DFT results

Within r2SCAN+rVV10, BiAlSeCl4 (I-4) is found to have a Cl 3p PDOS per atom integrated over occupied states of 5.5 and a chlorine 3p band centre (filled states only, valence band top at zero) of -2.14 eV.
Within r2SCAN+U+rVV10, Cu2AsF6 (C2/c) is found to have a Cu 3d PDOS per atom integrated over occupied states of 9.5, a copper 3d band centre (filled states only, Fermi level at zero) of -2.98 eV, an As 4s PDOS per atom integrated over occupied states of 1.5, an arsenic 4s band centre (filled states only, Fermi level at zero) of -9.16 eV, an As 4p PDOS per atom integrated over occupied states of 1.4 and an arsenic 4p band centre (filled states only, Fermi level at zero) of -7.04 eV.
Gd2WO6 (P2_12_12_1) was studied in r2SCAN, where its O 2p PDOS per atom integrated over occupied states equals 4.9 and its oxygen 2p band centre (filled states only, valence band top at zero) equals -2.03 eV.
Within r2SCAN+rVV10, La6NiBi2 (P-62m) is found to have a La 5d PDOS per atom integrated over occupied states of 2.3, a lanthanum 5d band centre (filled states only, Fermi level at zero) of -1.52 eV, a La 4f PDOS per atom integrated over occupied states of 0.1, a lanthanum 4f band centre (filled states only, Fermi level at zero) of -1.22 eV, a Ni 3d PDOS per atom integrated over occupied states of 8.8 and a nickel 3d band centre (filled states only, Fermi level at zero) of -1.93 eV.
Within r2SCAN, Yb2In3Ga (P3m1) is found to have an Yb 5d PDOS per atom integrated over occupied states of 1.8, an ytterbium 5d band centre (filled states only, Fermi level at zero) of -3.45 eV, an Yb 4f PDOS per atom integrated over occupied states of 13.8, an ytterbium 4f band centre (filled states only, Fermi level at zero) of -0.31 eV, an In 5s PDOS per atom integrated over occupied states of 0.9 and an indium 5s band centre (filled states only, Fermi level at zero) of -6.34 eV.
Within r2SCAN, TiPd6Au (P4/mmm) is found to have a Ti 3d PDOS per atom integrated over occupied states of 2.6, a titanium 3d band centre (filled states only, Fermi level at zero) of -2.49 eV, a Pd 4d PDOS per atom integrated over occupied states of 9.3, a palladium 4d band centre (filled states only, Fermi level at zero) of -2.69 eV, an Au 5d PDOS per atom integrated over occupied states of 9.7 and a gold 5d band centre (filled states only, Fermi level at zero) of -4.20 eV.
Cu2AuSn4 (R-3m) was studied in r2SCAN, where its Cu 3d PDOS per atom integrated over occupied states equals 9.7, its copper 3d band centre (filled states only, Fermi level at zero) equals -3.64 eV, its Au 5d PDOS per atom integrated over occupied states equals 9.6, its gold 5d band centre (filled states only, Fermi level at zero) equals -5.27 eV, its Sn 5s PDOS per atom integrated over occupied states equals 1.6 and its tin 5s band centre (filled states only, Fermi level at zero) equals -7.21 eV.
Within r2SCAN, PtGe2 (P-1) is found to have a Pt 5d PDOS per atom integrated over occupied states of 8.9, a platinum 5d band centre (filled states only, Fermi level at zero) of -4.39 eV, a Ge 4s PDOS per atom integrated over occupied states of 1.5, a germanium 4s band centre (filled states only, Fermi level at zero) of -8.64 eV, a Ge 4p PDOS per atom integrated over occupied states of 2.5 and a germanium 4p band centre (filled states only, Fermi level at zero) of -4.31 eV.
Within r2SCAN, La3Mg7Ag2 (R-3m) is found to have a La 5d PDOS per atom integrated over occupied states of 2.7, a lanthanum 5d band centre (filled states only, Fermi level at zero) of -1.15 eV, a La 4f PDOS per atom integrated over occupied states of 0.1, a lanthanum 4f band centre (filled states only, Fermi level at zero) of -0.71 eV, an Ag 4d PDOS per atom integrated over occupied states of 9.9 and a silver 4d band centre (filled states only, Fermi level at zero) of -5.17 eV.
Within r2SCAN, Ca2Pt3Si5 (Ibam) is found to have a Pt 5d PDOS per atom integrated over occupied states of 9.0, a platinum 5d band centre (filled states only, Fermi level at zero) of -4.56 eV, a Si 3p PDOS per atom integrated over occupied states of 3.0 and a silicon 3p band centre (filled states only, Fermi level at zero) of -4.08 eV.
Within r2SCAN, Zr3Pd3Zn2 (P63/mcm) is found to have a Zr 4d PDOS per atom integrated over occupied states of 3.0, a zirconium 4d band centre (filled states only, Fermi level at zero) of -2.06 eV, a Pd 4d PDOS per atom integrated over occupied states of 9.2, a palladium 4d band centre (filled states only, Fermi level at zero) of -3.82 eV, a Zn 3d PDOS per atom integrated over occupied states of 10 and a zinc 3d band centre (filled states only, Fermi level at zero) of -7.20 eV.
TaNb2W3Mo6 (Immm) was studied in r2SCAN, where its Mo 4d PDOS per atom integrated over occupied states equals 5.3 and its molybdenum 4d band centre (filled states only, Fermi level at zero) equals -2.48 eV.
FrAgPaSe3 (Cmcm) was studied in r2SCAN+rVV10, where its Ag 4d PDOS per atom integrated over occupied states equals 9.7, its silver 4d band centre (filled states only, valence band top at zero) equals -4.80 eV, its Pa 6d PDOS per atom integrated over occupied states equals 2.5, its Pa 5f PDOS per atom integrated over occupied states equals 1.9, its protactinium 5f band centre (filled states only, valence band top at zero) equals -0.96 eV and its Se 4p PDOS per atom integrated over occupied states equals 4.6.
Sr4ZnN (C2/m) was studied in r2SCAN+rVV10, where its Zn 3d PDOS per atom integrated over occupied states equals 10, its zinc 3d band centre (filled states only, Fermi level at zero) equals -7.27 eV, its N 2p PDOS per atom integrated over occupied states equals 4.9 and its nitrogen 2p band centre (filled states only, Fermi level at zero) equals -2.04 eV.
Within r2SCAN+rVV10, C14H16N10O8S2 (P-1) is found to have a N 2p PDOS per atom integrated over occupied states of 2.9, a nitrogen 2p band centre (filled states only, valence band top at zero) of -4.72 eV, a S 3p PDOS per atom integrated over occupied states of 2.7 and a sulfur 3p band centre (filled states only, valence band top at zero) of -4.06 eV.
Within r2SCAN, NiAuAs4 (P21/c) is found to have a Ni 3d PDOS per atom integrated over occupied states of 8.7, a nickel 3d band centre (filled states only, Fermi level at zero) of -2.78 eV, an Au 5d PDOS per atom integrated over occupied states of 9.3, a gold 5d band centre (filled states only, Fermi level at zero) of -5.83 eV, an As 4s PDOS per atom integrated over occupied states of 1.8 and an arsenic 4s band centre (filled states only, Fermi level at zero) of -11.23 eV.
CdMnH2F8 (C2/m) was studied in r2SCAN+U+rVV10, where its F 2p PDOS per atom integrated over occupied states equals 5.6 and its fluorine 2p band centre (filled states only, valence band top at zero) equals -2.34 eV.
Within r2SCAN+U, La2NiPdO6 (P21/c) is found to have a La 5d PDOS per atom integrated over occupied states of 1.1, a lanthanum 5d band centre (filled states only, valence band top at zero) of -2.90 eV, a La 4f PDOS per atom integrated over occupied states of 0.2, a lanthanum 4f band centre (filled states only, valence band top at zero) of -1.94 eV, a Ni 3d PDOS per atom integrated over occupied states of 8.1 and a nickel 3d band centre (filled states only, valence band top at zero) of -2.89 eV.
Within r2SCAN+rVV10, Ge2SbS3 (P2_1/m) is found to have a Ge 4s PDOS per atom integrated over occupied states of 1.6, a germanium 4s band centre (filled states only, Fermi level at zero) of -7.92 eV, a Ge 4p PDOS per atom integrated over occupied states of 2.2, a Sb 5s PDOS per atom integrated over occupied states of 1.8, an antimony 5s band centre (filled states only, Fermi level at zero) of -9.04 eV and a Sb 5p PDOS per atom integrated over occupied states of 2.7.
CsCeF4 (Pnma) was studied in r2SCAN+U, where its F 2p PDOS per atom integrated over occupied states equals 5.6 and its fluorine 2p band centre (filled states only, valence band top at zero) equals -5.07 eV.
RbTl2PbBr5 (Immm) was studied in r2SCAN+rVV10, where its Rb 4p PDOS per atom integrated over occupied states equals 6.0, its rubidium 4p band centre (filled states only, valence band top at zero) equals -11.00 eV, its Tl 6s PDOS per atom integrated over occupied states equals 2.0, its thallium 6s band centre (filled states only, valence band top at zero) equals -4.15 eV, its Tl 6p PDOS per atom integrated over occupied states equals 0.8 and its Pb 6s PDOS per atom integrated over occupied states equals 1.9.
Within r2SCAN+rVV10, CsLaZn2Cl8 (R-3) is found to have a Cs 5p PDOS per atom integrated over occupied states of 6.0, a cesium 5p band centre (filled states only, valence band top at zero) of -5.99 eV, a La 5d PDOS per atom integrated over occupied states of 1.5, a La 4f PDOS per atom integrated over occupied states of 0.2, a lanthanum 4f band centre (filled states only, valence band top at zero) of -1.56 eV and a Zn 3d PDOS per atom integrated over occupied states of 10.
RhVSe4 (Cm) was studied in r2SCAN+rVV10, where its Rh 4d PDOS per atom integrated over occupied states equals 7.9, its rhodium 4d band centre (filled states only, Fermi level at zero) equals -3.36 eV, its V 3d PDOS per atom integrated over occupied states equals 3.8, its vanadium 3d band centre (filled states only, Fermi level at zero) equals -2.65 eV, its Se 4p PDOS per atom integrated over occupied states equals 4.3 and its selenium 4p band centre (filled states only, Fermi level at zero) equals -3.51 eV.
Within r2SCAN, KZn3(CO3)4 (R32) is found to have an O 2p PDOS per atom integrated over occupied states of 4.8 and an oxygen 2p band centre (filled states only, Fermi level at zero) of -3.53 eV.